DFT results

* Ti2SiAsTe2 (P-4m2): rVV10 density of states within about 0.2 eV of the Fermi level 0.370 states/eV per atom, shear modulus (Hill average) 30.62 GPa, Young's modulus (Hill average) 76.19 GPa, elastic constant C11 150.1 GPa, elastic constant C12 43.39 GPa, elastic constant C13 21.53 GPa
* RuIr7 (Fm-3m): HSEsol density of states within about 0.2 eV of the Fermi level 0.685 states/eV per atom
* AgPtZr (No. 107): r2SCAN meta-GGA density of states within about 0.2 eV of the Fermi level 0.368 states/eV per atom, mean Fermi velocity 5.515 10⁵ m/s, shear modulus (Hill average) 59.23 GPa, Young's modulus (Hill average) 157.6 GPa, elastic constant C11 207.4 GPa, elastic constant C12 155.3 GPa
* AgCo2La (No. 123): SCAN+rVV10 (remark: doubtful: it relaxed to a cell whose proportions differ from the given one's by over 8%) density of states within about 0.2 eV of the Fermi level 0.472 states/eV per atom, mean Fermi velocity 5.435 10⁵ m/s, spin polarisation near the Fermi level -0.35 %, largest spin moment on one atom 1.681 μB
* CoCu4Al5 (C2/m), (100) surface, 15.0 Å film: r2SCAN+rVV10 density of states within about 0.2 eV of the Fermi level 0.391 states/eV per atom
* GaAl3As2Bi2 (No. 156): DFT (PBEsol) density of states within about 0.2 eV of the Fermi level 0.073 states/eV per atom, shear modulus (Hill average) 26.16 GPa, Young's modulus (Hill average) 67.37 GPa, elastic constant C11 88.86 GPa, elastic constant C12 39.69 GPa, elastic constant C13 26.60 GPa
* GaIn3P2Sb2 (No. 12): HSE06 hybrid DFT density of states within about 0.2 eV of the Fermi level 0.351 states/eV per atom
* GeSe (No. 194): HSE06 hybrid DFT density of states within about 0.2 eV of the Fermi level 0.106 states/eV per atom